Compound & Space group & System & Method & Remark & Result \\
\hline
ZrNbSe2Te2 & P2/m & - & r2SCAN+D3(BJ) & - & lowest q = 0 optical phonon frequency ν$_{opt}$ (minus sign if imaginary) 89.99 cm⁻¹ \\
Al4 Co2 Sc5 & Pbam, no. 55 & - & r²SCAN & - & minimum Sc–Co interatomic distance 2.54 angstrom; minimum Co–Al interatomic distance 2.61 angstrom; minimum Sc–Al interatomic distance 2.90 angstrom \\
alpha-alumina & R$\bar{3}$c, no. 167 & point defect P$_{\mathrm{Al}}$, in the growth that favours it most & r2SCAN with HSE06 band edges & further charges may be stable & midgap formation energy 3.70 eV \\
C2 Mo1 Nb1 & P6$_3$/mmc, no. 194 & - & RPA@r2SCAN & - & ΔH$_f$ -0.07 eV per atom \\